Y2ZnSe4 (space group Fd-3m) by r²SCAN+rVV10 => vibrational entropy (50 K) 32.9 J/(mol K), vibrational entropy (100 K) 98.0 J/(mol K), vibrational entropy (200 K) 198.1 J/(mol K), vibrational entropy (298 K) 263.2 J/(mol K), vibrational entropy (600 K) 382.9 J/(mol K), vibrational entropy (1000 K) 471.1 J/(mol K)
orthorhombic Ba2 Mg1 Se3 (space group Pnma) by r²SCAN+rVV10 => vibrational entropy (50 K) 36.6 J/(mol K), vibrational entropy (100 K) 99.0 J/(mol K), vibrational entropy (200 K) 186.0 J/(mol K), vibrational entropy (298 K) 241.8 J/(mol K), vibrational entropy (600 K) 344.4 J/(mol K), vibrational entropy (1000 K) 420.0 J/(mol K)
trigonal Br6 Ca2 Sn1 (space group P$\bar{3}$1m) by r²SCAN+rVV10 => vibrational entropy (50 K) 81.0 J/(mol K), vibrational entropy (100 K) 183.6 J/(mol K), vibrational entropy (200 K) 320.4 J/(mol K), vibrational entropy (298 K) 405.9 J/(mol K), vibrational entropy (600 K) 560.7 J/(mol K), vibrational entropy (1000 K) 675.0 J/(mol K)
rhombohedral Bi1 In3 O8 Sr2 (space group R3m) by r²SCAN => vibrational entropy (50 K) 34 J/(mol K), vibrational entropy (100 K) 102 J/(mol K), vibrational entropy (200 K) 237 J/(mol K), vibrational entropy (298 K) 344 J/(mol K), vibrational entropy (600 K) 566 J/(mol K), vibrational entropy (1000 K) 739 J/(mol K)
orthorhombic Pd1 Y1 (space group Cmcm) by r²SCAN => vibrational entropy (50 K) 12.0 J/(mol K), vibrational entropy (100 K) 34.4 J/(mol K), vibrational entropy (200 K) 64.8 J/(mol K), vibrational entropy (298 K) 84.0 J/(mol K), vibrational entropy (600 K) 118.4 J/(mol K), vibrational entropy (1000 K) 143.8 J/(mol K)
Cs2AgBiCl6 double perovskite (space group Fm-3m) by r²SCAN+rVV10 => vibrational entropy (50 K) 119 J/(mol K), vibrational entropy (100 K) 242 J/(mol K), vibrational entropy (200 K) 396 J/(mol K), vibrational entropy (298 K) 491 J/(mol K), vibrational entropy (600 K) 663 J/(mol K), vibrational entropy (1000 K) 790 J/(mol K)
cubic Hg1 S4 Zn3 (space group P$\bar{4}$3m) by r²SCAN => vibrational entropy (50 K) 39.2 J/(mol K), vibrational entropy (100 K) 96.0 J/(mol K), vibrational entropy (200 K) 192.8 J/(mol K), vibrational entropy (298 K) 262.4 J/(mol K), vibrational entropy (600 K) 395.2 J/(mol K), vibrational entropy (1000 K) 496.0 J/(mol K)
CaRu2Ge2 (space group I4/mmm) by r²SCAN => vibrational entropy (50 K) 11.5 J/(mol K), vibrational entropy (100 K) 46.0 J/(mol K), vibrational entropy (200 K) 109.5 J/(mol K), vibrational entropy (298 K) 154.0 J/(mol K), vibrational entropy (600 K) 238.0 J/(mol K), vibrational entropy (1000 K) 301.0 J/(mol K)